* PdPt2SbTe [P2_1/m, monoclinic]: HSE06 calculated band gap 0.0 eV